{"compound": "H-lanthanum borate", "space_group": "P21/m, no. 11", "method": "DFT (r2SCAN)", "wavenumber of the most intense infrared band [1/cm]": 1261, "absolute infrared intensity of the most intense band [km/mol]": 1427, "combined IR intensity of all vibrational modes [km/mol]": 4458, "highest polar LO phonon frequency [1/cm]": 1384}
{"compound": "Cl6 O1 Yb4", "space_group": "P63mc, no. 186", "method": "DFT (r2SCAN)", "wavenumber of the most intense infrared band [1/cm]": 403, "absolute infrared intensity of the most intense band [km/mol]": 543, "combined IR intensity of all vibrational modes [km/mol]": 2043, "highest polar LO phonon frequency [1/cm]": 432}
{"compound": "CuZrF6·4H2O", "space_group": "P21/c", "method": "r2SCAN+rVV10 and HSE06", "wavenumber of the most intense infrared band [1/cm]": 3445, "absolute infrared intensity of the most intense band [km/mol]": 2797, "combined IR intensity of all vibrational modes [km/mol]": 14420, "highest polar LO phonon frequency [1/cm]": 3577}
{"compound": "Mn1 O6 Se2 Sr1", "space_group": "P21/c, no. 14", "method": "r2SCAN+U and HSE06", "wavenumber of the most intense infrared band [1/cm]": 720, "absolute infrared intensity of the most intense band [km/mol]": 914, "combined IR intensity of all vibrational modes [km/mol]": 4496, "highest polar LO phonon frequency [1/cm]": 831}
{"compound": "La4 O7 S3 Si2", "space_group": "I41/amd, no. 141", "method": "DFT (r2SCAN)", "wavenumber of the most intense infrared band [1/cm]": 953, "absolute infrared intensity of the most intense band [km/mol]": 2444, "combined IR intensity of all vibrational modes [km/mol]": 12905, "highest polar LO phonon frequency [1/cm]": 1020}
{"compound": "Au1 Ca1 Sb1 Sr1", "space_group": "F-43m, no. 216", "method": "r2SCAN+rVV10 and r2SCAN", "wavenumber of the most intense infrared band [1/cm]": 128, "absolute infrared intensity of the most intense band [km/mol]": 1139, "combined IR intensity of all vibrational modes [km/mol]": 1424, "highest polar LO phonon frequency [1/cm]": 169}
{"compound": "P4 Ru1 Si4", "space_group": "P1, no. 1", "method": "DFT (r2SCAN)", "wavenumber of the most intense infrared band [1/cm]": 491, "absolute infrared intensity of the most intense band [km/mol]": 400, "combined IR intensity of all vibrational modes [km/mol]": 3255, "highest polar LO phonon frequency [1/cm]": 534}
{"compound": "Sb2S3", "space_group": "C2/m", "method": "r2SCAN+rVV10 and r2SCAN", "wavenumber of the most intense infrared band [1/cm]": 118, "absolute infrared intensity of the most intense band [km/mol]": 1250, "combined IR intensity of all vibrational modes [km/mol]": 3450, "highest polar LO phonon frequency [1/cm]": 352}
{"compound": "Sr2MgIrO6", "space_group": "I4/m", "method": "r2SCAN and HSE06", "wavenumber of the most intense infrared band [1/cm]": 654, "absolute infrared intensity of the most intense band [km/mol]": 2783, "combined IR intensity of all vibrational modes [km/mol]": 9378, "highest polar LO phonon frequency [1/cm]": 764}
{"compound": "NiV2O6·4H2O", "space_group": "C2/c, no. 15", "method": "r2SCAN+U and HSE06", "wavenumber of the most intense infrared band [1/cm]": 3441, "absolute infrared intensity of the most intense band [km/mol]": 3679, "combined IR intensity of all vibrational modes [km/mol]": 20098, "highest polar LO phonon frequency [1/cm]": 3646}
{"compound": "As2Se3", "space_group": "P-3m1", "method": "r2SCAN+rVV10 and r2SCAN", "wavenumber of the most intense infrared band [1/cm]": 45, "absolute infrared intensity of the most intense band [km/mol]": 5594, "combined IR intensity of all vibrational modes [km/mol]": 5771, "highest polar LO phonon frequency [1/cm]": 240}
{"compound": "Nb2Pd3Se8", "space_group": "Pbam", "method": "DFT (r2SCAN)", "wavenumber of the most intense infrared band [1/cm]": 236, "absolute infrared intensity of the most intense band [km/mol]": 299, "combined IR intensity of all vibrational modes [km/mol]": 973, "highest polar LO phonon frequency [1/cm]": 290}
{"compound": "titanium tribromide (TiBr3)", "space_group": "P-1, no. 2", "method": "r2SCAN+U+rVV10 and HSE06", "wavenumber of the most intense infrared band [1/cm]": 226, "absolute infrared intensity of the most intense band [km/mol]": 366, "combined IR intensity of all vibrational modes [km/mol]": 845, "highest polar LO phonon frequency [1/cm]": 332}
{"compound": "B2 Cr1 O4", "space_group": "C2/c, no. 15", "method": "r2SCAN+U and HSE06", "wavenumber of the most intense infrared band [1/cm]": 1030, "absolute infrared intensity of the most intense band [km/mol]": 1783, "combined IR intensity of all vibrational modes [km/mol]": 6399, "highest polar LO phonon frequency [1/cm]": 1256}
{"compound": "GaPOSe3", "space_group": "P1", "method": "DFT (r2SCAN)", "wavenumber of the most intense infrared band [1/cm]": 962, "absolute infrared intensity of the most intense band [km/mol]": 1301, "combined IR intensity of all vibrational modes [km/mol]": 3070, "highest polar LO phonon frequency [1/cm]": 1014}
{"compound": "barium azide (Ba(N3)2)", "space_group": "P21/m, no. 11", "method": "DFT (r2SCAN)", "wavenumber of the most intense infrared band [1/cm]": 2152, "absolute infrared intensity of the most intense band [km/mol]": 2398, "combined IR intensity of all vibrational modes [km/mol]": 4277, "highest polar LO phonon frequency [1/cm]": 2240}